Task: estimate the DFT-r2SCAN result for LaAuZn2In (I-4m2).
Answer: atomic volume 21.4 Å³/atom

Task: estimate the DFT-r2SCAN result for Sc3Mg2Hf (P4/mmm).
Answer: atomic volume 23.4 Å³/atom

Q: What does DFT-r2SCAN give for NaCaMgAlSi4O12 (C2)?
A: The atomic volume is 10.5 Å³/atom.

Q: What does DFT-r2SCAN give for SrY8Co4 (I4/m)?
A: The atomic volume is 28.4 Å³/atom.